DFT results

orthorhombic PtSi (011)/rock-salt InTe (100) was studied in r2SCAN+rVV10, where its work of separation equals 1.04 J/m², its shortest distance across equals 2.57 Å and its contact potential equals 0.585 eV.
F-43m YNiSb(110) on P4/nmm LaCuOSe(100) was studied in r2SCAN+rVV10, where its work of separation equals 1.30 J/m², its shortest distance across equals 2.09 Å and its interface dipole equals 0.967 eV.
Within r2SCAN+rVV10, Cu (111) on top of TaN-terminated ε-Fe2N-type Ta2N (−12−11) is found to have a work of separation of 3.39 J/m², a work of adhesion (at most twice the metal's surface energy) of 3.39 J/m², a contact angle of 33.9 degrees and a spacing of 2.12 Å.
Within r2SCAN+rVV10, orthorhombic Si2CN4 (100)/tetragonal ZnSnAs2 (110) is found to have a work of separation of 1.06 J/m², a shortest distance across of 1.90 Å and an interface dipole of 0.878 eV.
fcc Al (110)/anti-ThCr2Si2-type La2BiO2 (103) was studied in r2SCAN+rVV10, where its work of separation equals 1.26 J/m², its shortest distance across equals 1.81 Å and its contact potential equals 0.711 eV.
Within r2SCAN+rVV10, P-6m2 ZrTe(10-11) on Fm-3m Pt(111) is found to have a work of separation of 3.83 J/m², a shortest distance across of 2.53 Å and a contact potential of -2.65 eV.
P-4m2 AlGaAs2(100) [zincblende (110)] on F-43m AlAs(110) was studied in r2SCAN+rVV10, where its work of separation equals 1.99 J/m², its shortest distance across equals 2.45 Å and its interface dipole equals 0.00 eV.
Within r2SCAN+rVV10, cubic YZn (110)/monoclinic Bi2Se3O10 (110) (remark: this method failed a lab check: work of separation) is found to have a work of separation of 2.58 J/m².